First-principles data

Calculations on Bi₃SbSe₃Te₃ (space group Cm, no. 8) with PBEsol yield a cell volume V (Z = 2) of 604.3 Å³.

With PBEsol, we obtain for Sc₆Pd₄CuAg (space group I4/mmm, no. 139) a unit-cell volume (Z = 2) of 423.6 Å³.